Computed values

crystal	symmetry	case	method	result
orthorhombic Sc2Ni2Si	Immm	-	vdW-DF2	lowest Γ-point phonon frequency excluding acoustic modes (imaginary reported as negative) 146.0 cm-1
monoclinic Ba2SrY2Cu2PtO10	C2/m	-	r²SCAN	elastic constant C44 42.8 GPa; elastic constant C55 62.2 GPa; elastic constant C66 41.2 GPa; elastic constant C15 -29.2 GPa; elastic constant C25 4.1 GPa; elastic constant C35 0.4 GPa
monoclinic Au2CdSiSe3Te	Cm	-	HSE	average volume per atom 27 Å³/atom
Cu2ZnSiTe3S	Cm	N on S's site	DD-RSH-CAM	(0/−) CTL above the VBM 0.03 eV; (0/−) CTL below the CBM 1.26 eV
orthorhombic PtCo5Al6	Cmmm	P = 2 GPa	SOGGA	net spin moment 0.1 Bohr magnetons per atom
tetragonal Sr2ErPt4Si3	P-4m2	using the Sr2ErPt4Ga3 cell parameters	GGA-PBEsol	near-Fermi-level density of states (DOS, window half-width ≈ 0.2 eV) 1.059 states/eV per atom; spin polarization near EF -53.63 %; largest single-site spin moment (m_max) 2.558 Bohr magnetons
monoclinic TlSbP2Se6	P21	Se-site Br (BrSe), Wyckoff 2a (0.34, 0.41, 0.99), at the chemical potential limit that most favors the defect	r2SCAN+rVV10 with HSE06 band edges	formation energy (charge +1, Fermi level at VBM) 0.00 eV; formation energy (charge -1, Fermi level at VBM) 1.99 eV
Mg4ZrTa3N8	R-3m	-	r²SCAN	elastic constant C11 490 GPa; elastic constant C12 116 GPa; elastic constant C13 94.0 GPa; elastic constant C33 424 GPa; elastic constant C44 125 GPa; elastic constant C14 6.8 GPa